DFT results

PET-MAD-S 1.6 (machine-learned potential) gives BaRuO3 (barium ruthenium oxide) [#186] (+3% biaxial strain parallel to (10-10), zero out-of-plane strain) a strain energy of 18.80 meV per atom and a direction-averaged in-plane stress σip (positive for tension) of 6.833 GPa. r²SCAN+U shifted to the HSE06 gap gives KV3O7 (potassium vanadium oxide) [#12] a b-axis refractive index at 589 nm of 2.17, a n (λ = 589 nm, E at 48° to c) of 2.31 and a RI at 589 nm (vibration direction 10° from a) of 2.73. GGA-PBEsol gives intermetallic Mn3Ga2Al2 [#12] a Drude plasma frequency for carriers of each spin separately of 1.8 eV, a DOS at EF per spin channel of 0.22 per eV per atom, an EPC constant λ (each spin) of 0.31 and a transport electron-phonon coupling constant for each spin channel of 0.33. rVV10 gives ZrTeBrI [R3m] a softest optical mode frequency at q = 0 (negative if unstable) of 55.97 cm⁻¹. r²SCAN with HSE06 band edges gives I on the Te site (ITe) in arsenopyrite-type RuSbTe [#14] (under the most favorable growth conditions for the defect) a defect formation energy ΔHD,q (q = +1, EF = EV) of 0.96 eV. r²SCAN predicts that Pd2Pt9Sb [P4/mmm] has an antimony 5p occupation number per atom of 3.0 and an occupied Sb 5p band centre relative to EF of -5.97 eV. r²SCAN with HSE06 band edges predicts that F on the O site (FO) in dolomite-type BaTi(BO3)2 (under the most favorable growth conditions for the defect) (remark: further charges may be stable; The perfect crystal gains by a distortion that a defect or a carrier set off in another calculation, so it is probably unstable at 0 K, and these numbers are for the undistorted form) has a defect formation energy ΔHD,q (q = +1, EF = EV) of -2.34 eV and a defect formation energy ΔHD,q (q = 0, EF = EV) of 0.89 eV. HSE predicts that InGa3Al3As7 [Cm] has a theoretical largest gap near EF of 1.095 eV and a theoretical energy gap between occupied and unoccupied states of 1.095 eV.